First-principles data

Calculations on rock salt neptunium monosulfide with PBEsol (remark: another spin order may be lower) yield a magnetic moment of 3.84 μB per formula unit.
Calculations on MnSb2Se5 (P1) with r²SCAN+rVV10 yield a total spin moment of 0.00 μB/formula unit.
Calculations on InAl2As3 (Imm2) with HSE06 yield a net moment of 0.00 μB/formula unit.
With r²SCAN+U, we obtain for Pb2NpO5 (Immm) a total magnetic moment of 0.00 μB per formula unit.